Calculated properties

tristrontium tungstate (Sr₃WO₆) in Cc, no. 9, substitutional sodium impurity at the strontium site by r2SCAN, against HSE06's band edges => position of the defect's donor level below E_CBM 3.08 eV, deepest defect transition level, from the nearer of the VBM and CBM 1.47 eV, defect acceptor level above the valence band edge 1.47 eV
Ga1 Sc1 Se1 Te2 in Pnma, no. 62, interstitial hydrogen by r2SCAN, against HSE06's band edges => position of the defect's donor level below E_CBM 0.70 eV, defect acceptor level above the valence band edge 0.88 eV, deepest defect transition level, from the nearer of the VBM and CBM 0.70 eV, H⁺ interstitial formation energy at the valence band edge 0.92 eV
Cd1 S3 Zn2 in Cmc2₁, no. 36, substitutional lithium impurity at the zinc site by r2SCAN, against HSE06's band edges (remark: with a trapped carrier that spread in a larger cell) => position of the defect's donor level below E_CBM 2.77 eV
zinc oxide (ZnO), interstitial nitrogen by r2SCAN, against HSE06's band edges => position of the defect's donor level below E_CBM 0.60 eV, deepest defect transition level, from the nearer of the VBM and CBM 0.60 eV
BiNbO4 in Pnna, interstitial Ni by r2SCAN, against HSE06's band edges => position of the defect's donor level below E_CBM 0.88 eV, defect acceptor level above the valence band edge 3.63 eV, deepest defect transition level, from the nearer of the VBM and CBM 1.77 eV
Ir1 O6 Y3 in R3̄, no. 148, interstitial beryllium by r2SCAN, against HSE06's band edges => position of the defect's donor level below E_CBM 2.93 eV, defect acceptor level above the valence band edge 1.66 eV, deepest defect transition level, from the nearer of the VBM and CBM 1.76 eV
WZ indium phosphide, interstitial calcium by a hydrogen-like model (on r2SCAN+rVV10's band mass) (remark: a hydrogen-like estimate) => position of the defect's donor level below E_CBM 0.01 eV, deepest defect transition level, from the nearer of the VBM and CBM 0.04 eV
tetragonal strontium hafnate, substitutional vanadium impurity at the hafnium site by r2SCAN, against HSE06's band edges => position of the defect's donor level below E_CBM 3.23 eV, defect acceptor level above the valence band edge 3.22 eV, deepest defect transition level, from the nearer of the VBM and CBM 2.51 eV